First-principles data

With DFT-r2SCAN, we obtain for Mn₂Pd₅Au₅ in C2/m a magnetic moment at the Mn site of 4.27 Bohr magnetons.
Calculations on Ca₂LaCo₄Ga₂ in C2/m with DFT-r2SCAN yield a magnetic moment at the Ca site of -0.08 Bohr magnetons and a magnetic moment at the La site of -0.12 Bohr magnetons.
With DFT-r2SCAN, we obtain for Ni4Pt in Imma a magnetic moment at the Pt site of 0.34 Bohr magnetons.
With DFT-r2SCAN, we obtain for Cr₃RhAs₄ in P2/m a magnetic moment at the Rh site of 0.16 Bohr magnetons.
Calculations on CaNiCrO(PO₄)₂ in Pnma with r²SCAN+U yield a magnetic moment at the Ni site of 1.72 Bohr magnetons and a magnetic moment at the Cr site of -1.62 Bohr magnetons.
With r²SCAN+rVV10, we obtain for K₃CePu₃Se₈ in R3̄m a magnetic moment at the Ce site of 0.68 Bohr magnetons and a magnetic moment at the Pu site of 4.70 Bohr magnetons.
With r²SCAN+rVV10, we obtain for MnTaS₄ in P2/m a magnetic moment at the Mn site of 3.53 Bohr magnetons and a magnetic moment at the Ta site of 0.15 Bohr magnetons.
With DFT-r2SCAN, we obtain for NiIr₄Ga₃ in I4/mmm a magnetic moment at the Ni site of 1.07 Bohr magnetons and a magnetic moment at the Ir site of 0.16 Bohr magnetons.